First-principles data

Calculations on Ag3Sc2SnSe6 (space group No. 12) with DFT (r2SCAN) yield a formation energy relative to the convex hull of 47 meV/atom, a cohesive energy of 3.85 eV per atom, a density of states at the Fermi energy of 0.18 per eV per atom, a bare Sommerfeld coefficient of 5.2 mJ/(mol K²), a density of 6.19 g/cm³ and a formation energy per atom including spin-orbit coupling of -0.920 eV per atom.
With DFT (r2SCAN), we obtain for ScAs3O9 (space group Cc) an isochoric molar heat capacity at 50 K of 42 J/(mol K), an isochoric molar heat capacity at 100 K of 104 J/(mol K), an isochoric molar heat capacity at 200 K of 186 J/(mol K), an isochoric molar heat capacity at 298 K of 231 J/(mol K), an isochoric molar heat capacity at 600 K of 290 J/(mol K) and an isochoric molar heat capacity at 1000 K of 311 J/(mol K).
Calculations on Ra2MgPtO6 (space group Fm-3m) with DFT (r2SCAN) yield a formation energy relative to the convex hull of 11 meV/atom, a cohesive energy of 4.75 eV per atom, a density of states at the Fermi energy of 0.23 per eV per atom, a bare Sommerfeld coefficient of 5.5 mJ/(mol K²), a density of 9.20 g/cm³ and a formation energy per atom including spin-orbit coupling of -2.024 eV per atom.
With PBEsol+DMFT, we obtain for FeIr7 (space group Fm-3m) (remark: not the ground state) a linear specific heat coefficient γ of 30.504 mJ/(mol K²).